DFT results

| formula | space group | case | functional | remark | surface formation energy [J m-2] |
|---|---|---|---|---|---|
| Cu4MgBeSi2Te8(110) surface | P-4 | - | r2SCAN+rVV10 | - | 0.6 |
| PaZr2(021) surface | Cmcm | - | r2SCAN+rVV10 | - | 2.1 |
| BiSbAsTe3SI | Pm | (001) surface | r2SCAN+rVV10 | - | 0.1 |
| K3TbCl6 | P21/c | (001) surface | r2SCAN | perhaps lowered by a distortion | 0.2 |
| Mn3Fe | I4/mmm | (100) surface, 5.2 Å film | MEAM (force field) | - | 1.8 |
| LuCuThS4(101) surface | P4_122 | - | r2SCAN | - | 0.7 |
| W2B | I4/mcm | (101) surface | PBEsol | - | 3.7 |
| Cs2KScF6 | Fm-3m | (100) surface | r2SCAN | - | 0.4 |
| TlHF2(100) surface | I4/mcm | film thickness 8.8 Å | LDA | doubtful: it includes the strain energy of another functional's geometry | 0.2 |
| Si7C(311) surface | P-43m | - | r2SCAN | - | 1.3 |
| TaW7(113) surface | P4/mmm | - | r2SCAN | - | 3.8 |
| Nb2V4InSn(011) surface | Pmmn | - | r2SCAN | - | 1.6 |
| PtBe4Al(10-11) surface | R-3m | - | r2SCAN | - | 1.9 |
| Co2CuGe2 | Pnma | (101) surface | r2SCAN | - | 1.3 |
| Zn12GaAl3Sb8Te10 | P21212 | (001) surface | r2SCAN+rVV10 | - | 0.5 |
| chalcopyrite CdSnP2 | I-42d | (213) surface | r2SCAN | may be polar | 0.8 |
| UMn4P2 | P42/mnm | (001) surface, 3.6 Å film | MACE-MPA-0 (machine-learned potential) | - | 2.1 |
| CoNi5(001) surface | C2/m | a half-occupied layer of Ni termination above Ni, Ni and Co | r2SCAN | - | 2.5 |
| BeSiAsP(001) surface | Pmm2 | - | r2SCAN | - | 1.1 |
| TaMo6(0001) surface | R-3m | film thickness 12.7 Å | r2SCAN | - | 3.4 |
| Mg6GaGe2(013) surface | Immm | - | r2SCAN+rVV10 | - | 0.8 |
| La5Ni2 | C2/c | (312) surface, no spin | r2SCAN | - | 0.8 |
| NbP2 | C2/m | (010) surface, 9.7 Å film | LDA | doubtful: it includes the strain energy of another functional's geometry | 2.1 |
| FePtPdNi(11-20) surface | R3m | film thickness 5.3 Å | PBEsol | - | 2.2 |